With PBEsol+DMFT, we obtain for mercury chromium oxide (HgCr2O4) (No. 141) (under biaxial strain of -1% in the (100) plane) a largest long-lived d-shell local moment in the paramagnetic state of 2.935 μ_B and a largest instantaneous d-shell magnetic moment of 3.069 μ_B. Calculations on Ti3TaTl2C2 (P3m1) (at 4.5 GPa) with PBEsol+DMFT yield a largest long-lived d-shell local moment in the paramagnetic state of 0.124 μ_B, a largest instantaneous d-shell magnetic moment of 1.565 μ_B and a quasi-particle mass in units of the bare band mass of 1.079. Calculations on Be substituting for Sn (site 1 of 2) in FeSn2 (Fmmm) (1 in 24) with PBEsol+DMFT yield a largest long-lived d-shell local moment in the paramagnetic state of 1.422 μ_B and a largest instantaneous d-shell magnetic moment of 2.132 μ_B. With PBEsol+DMFT, we obtain for ScSbNi2O6 (R3) (-1.5% biaxial strain in the (11-20) plane) (remark: not the ground state) a largest long-lived d-shell local moment in the paramagnetic state of 1.883 μ_B and a largest instantaneous d-shell magnetic moment of 1.917 μ_B. With PBEsol+DMFT, we obtain for 1T-NbTe2 (No. 164) a largest long-lived d-shell local moment in the paramagnetic state of 0.197 μ_B, a largest instantaneous d-shell magnetic moment of 1.772 μ_B and a quasi-particle mass in units of the bare band mass of 1.144. Calculations on sodium niobium sulfide (NaNbS3) (No. 148) with PBEsol+DMFT yield a largest long-lived d-shell local moment in the paramagnetic state of 0.000 μ_B and a largest instantaneous d-shell magnetic moment of 1.611 μ_B. Calculations on L12 FePd3 (No. 221) (pressure: 5 GPa) with PBEsol+DMFT yield a largest long-lived d-shell local moment in the paramagnetic state of 2.984 μ_B and a largest instantaneous d-shell magnetic moment of 3.094 μ_B. With PBEsol+DMFT, we obtain for yttrium iron boride (YFeB) (No. 129) (pressure: 16 GPa) a largest long-lived d-shell local moment in the paramagnetic state of 0.367 μ_B, a largest instantaneous d-shell magnetic moment of 1.745 μ_B and a quasi-particle mass in units of the bare band mass of 1.304. Calculations on Ti4C3O (Cmmm) with PBEsol+DMFT yield a largest long-lived d-shell local moment in the paramagnetic state of 0.069 μ_B, a largest instantaneous d-shell magnetic moment of 1.500 μ_B and a quasi-particle mass in units of the bare band mass of 1.120. Calculations on the Cr-Fe-Ni compound CrFe6Ni7 (No. 123) (pressure: 1.5 GPa) with PBEsol+DMFT yield a largest long-lived d-shell local moment in the paramagnetic state of 2.193 μ_B and a largest instantaneous d-shell magnetic moment of 2.563 μ_B. With PBEsol+DMFT, we obtain for Bi substituting for Sn in CrSnO2 (P63/mmc) (1 in 8) a largest long-lived d-shell local moment in the paramagnetic state of 2.944 μ_B and a largest instantaneous d-shell magnetic moment of 3.080 μ_B. With PBEsol+DMFT, we obtain for the Ni-Ag compound Ni2Ag3 (No. 166) a largest long-lived d-shell local moment in the paramagnetic state of 0.462 μ_B, a largest instantaneous d-shell magnetic moment of 1.017 μ_B and a quasi-particle mass in units of the bare band mass of 3.004. With PBEsol+DMFT, we obtain for CoO8Cl2 (No. 148) a largest long-lived d-shell local moment in the paramagnetic state of 2.863 μ_B and a largest instantaneous d-shell magnetic moment of 2.889 μ_B. Calculations on FeRuPt (I4mm) with PBEsol+DMFT (remark: not the ground state) yield a largest long-lived d-shell local moment in the paramagnetic state of 1.174 μ_B, a largest instantaneous d-shell magnetic moment of 2.153 μ_B and a quasi-particle mass in units of the bare band mass of 2.124. With PBEsol+DMFT, we obtain for V12AlGaN2 (R-3) a largest long-lived d-shell local moment in the paramagnetic state of 0.275 μ_B, a largest instantaneous d-shell magnetic moment of 1.899 μ_B and a quasi-particle mass in units of the bare band mass of 1.377. With PBEsol+DMFT, we obtain for TaTi2Si3C6 (No. 156) a largest long-lived d-shell local moment in the paramagnetic state of 0.130 μ_B, a largest instantaneous d-shell magnetic moment of 1.478 μ_B and a quasi-particle mass in units of the bare band mass of 1.050.